DFT results

Cd3Hg3SeTe5 in Pmm2 by PET-OMat-S+D3(BJ) (machine-learned potential) -> shear modulus (Hill average) 12.38 GPa, Young's modulus (Hill average) 33.73 GPa, Poisson's ratio (Hill average) 0.362, longitudinal speed of sound in a polycrystal 2.909 km/s, transverse speed of sound in a polycrystal 1.354 km/s, elastic Debye temperature 140.2 K
tetragonal Al1 Pt2 Sr1 Zn1 in I-4m2 by MACE-MPA-0 (machine-learned potential) -> shear modulus (Hill average) 26.92 GPa, Young's modulus (Hill average) 73.03 GPa, elastic constant C11 115.4 GPa, elastic constant C12 52.31 GPa, elastic constant C13 78.90 GPa, elastic constant C33 126.5 GPa
tetragonal Mg2 S4 Se1 Zn3 in I-4m2 by PET-OMat-S (machine-learned potential) -> shear modulus (Hill average) 24.60 GPa, Young's modulus (Hill average) 64.94 GPa, elastic constant C11 102.3 GPa, elastic constant C12 27.38 GPa, elastic constant C13 49.31 GPa, elastic constant C33 84.07 GPa
orthorhombic Ag1 Cu1 La2 in Pmc2<sub>1</sub> by MACE-MPA-0 (machine-learned potential) -> shear modulus (Hill average) 13.28 GPa, Young's modulus (Hill average) 36.31 GPa, Poisson's ratio (Hill average) 0.367, longitudinal speed of sound in a polycrystal 3.021 km/s, transverse speed of sound in a polycrystal 1.384 km/s, elastic Debye temperature 155.0 K
cubic Ag1 La1 Pt4 in F-43m by PET-MAD-S 1.6 (machine-learned potential) -> shear modulus (Hill average) 53.99 GPa, Young's modulus (Hill average) 144.2 GPa, elastic constant C11 200.6 GPa, elastic constant C12 119.4 GPa, elastic constant C44 65.32 GPa, Poisson's ratio (Hill average) 0.336
Hf4GaGeSi2 in P-6m2 by PET-MAD-S 1.6 (machine-learned potential) -> shear modulus (Hill average) 44.36 GPa, Young's modulus (Hill average) 117.0 GPa, elastic constant C11 131.8 GPa, elastic constant C12 87.05 GPa, elastic constant C13 92.88 GPa, elastic constant C33 165.6 GPa
cubic Cu4 Mg1 Ti1 in F-43m by SevenNet-l3i5 (machine-learned potential) -> shear modulus (Hill average) 45.36 GPa, Young's modulus (Hill average) 120.7 GPa, elastic constant C11 163.0 GPa, elastic constant C12 96.37 GPa, elastic constant C44 55.78 GPa, Poisson's ratio (Hill average) 0.330
trigonal Ir2 Zn3 in P-3m1 by HSE06 -> shear modulus (Hill average) 58.24 GPa, Young's modulus (Hill average) 154.9 GPa, elastic constant C11 235.7 GPa, elastic constant C12 116.8 GPa, elastic constant C13 81.21 GPa, elastic constant C33 344.2 GPa
Pb4SeS2Te in C2/m by PET-MAD-S 1.6 (machine-learned potential) -> shear modulus (Hill average) 23.56 GPa, Young's modulus (Hill average) 60.89 GPa, highest zone-centre vibration of the computed cell 181.4 cm⁻¹, energy of mixing from Pb4S3Te and Pb4Se3Te in the C2/m structure -0.329 meV/atom, Poisson's ratio (Hill average) 0.292, longitudinal speed of sound in a polycrystal 3.216 km/s
tetragonal Al1 Ga4 Ni6 Si1 in I4/mmm by MACE-MPA-0 (machine-learned potential) -> shear modulus (Hill average) 36.82 GPa, Young's modulus (Hill average) 102.5 GPa, elastic constant C11 244.3 GPa, elastic constant C12 86.46 GPa, elastic constant C13 151.5 GPa, elastic constant C33 160.2 GPa
trigonal As1 Ga1 H1 Na1 in P3m1 by PET-OMAD-S (machine-learned potential) -> shear modulus (Hill average) 24.72 GPa, Young's modulus (Hill average) 59.58 GPa, elastic constant C11 92.89 GPa, elastic constant C12 26.65 GPa, elastic constant C13 11.96 GPa, elastic constant C33 42.87 GPa
rhombohedral Cd3 Hg4 Se2 Te5 in R3m by PET-OMAD-S (machine-learned potential) -> shear modulus (Hill average) 12.40 GPa, Young's modulus (Hill average) 33.90 GPa, elastic constant C11 63.67 GPa, elastic constant C12 34.04 GPa, elastic constant C13 29.59 GPa, elastic constant C33 68.68 GPa
triclinic Cl1 I1 P1 Sb1 Sr4 in P-1, P-1 atomic arrangement by SevenNet-l3i5+D3(BJ) (machine-learned potential) -> shear modulus (Hill average) 12.86 GPa, Young's modulus (Hill average) 33.54 GPa, highest zone-centre vibration of the computed cell 234.2 cm⁻¹, energy relative to the P2/m order -3.053 meV/atom, Poisson's ratio (Hill average) 0.304, longitudinal speed of sound in a polycrystal 3.370 km/s
rhombohedral F6 Ge1 Hg1 in R-3 by PET-MAD-S 1.6 (machine-learned potential) -> shear modulus (Hill average) 11.20 GPa, Young's modulus (Hill average) 29.69 GPa, elastic constant C11 43.01 GPa, elastic constant C12 12.34 GPa, elastic constant C13 24.55 GPa, elastic constant C33 53.44 GPa